Simulation summary

Within DFT-r2SCAN, KSb(PO4)2 [R-3] (at 300 K) is found to have a lattice thermal conductivity within one 100 nm grain (a) of 2.3 W/(m K), a lattice thermal conductivity within one 100 nm grain (b) of 2.3 W/(m K) and a lattice thermal conductivity within one 100 nm grain (c) of 0.62 W/(m K).

Within DFT-HSE06, ordered K$_{0.25}$Na$_{0.25}$Li$_{0.5}$BeSb$_{0.25}$P$_{0.75}$ [#8] (remark: doubtful: it includes the strain energy of another functional's geometry) is found to have an energy of mixing from KNaLi2Be4P4 and KNaLi2Be4Sb4 in the C2/m structure of 37.06 meV/atom.

Within vdW-DF-cx, TiVPtS$_{6}$ [#8] is found to have a net moment of 0.11 μB/atom.

CuAuS [#63] was studied in DFT-r2SCAN, where its quadrupole coupling size (S) equals 8.16 MHz and its highest NQR line (S) equals 4.29 MHz.

Within DFT-r2SCAN, Rh$_{5}$CuGa$_{4}$ [#123] is found to have a mean Bader charge (Rh) of -0.59 e, a mean Bader charge (Cu) of 0.20 e and a mean Bader charge (Ga) of 0.69 e.

Within DFT-r2SCAN, Ti$_{4}$Sn$_{2}$N [#139] is found to have a shear modulus of 39.9 GPa, a Young's modulus of 108 GPa, a Poisson ratio of 0.35, a density of 6.19 g/cm³, a hydrostatic bulk modulus of 124 GPa and a universal anisotropy index of 1.9.

PaMo$_{2}$O$_{8}$ [#8] was studied in r2SCAN shifted to the HSE06 gap, where its refractive index at 589 nm (perpendicular to the ab plane) equals 2.19, its refractive index at 589 nm (along a) equals 2.41 and its refractive index at 589 nm (along b) equals 2.59.

Within r2SCAN+U+rVV10, BaMnBr$_{6}$ [#15] is found to have a net moment of 0.38 μB/atom.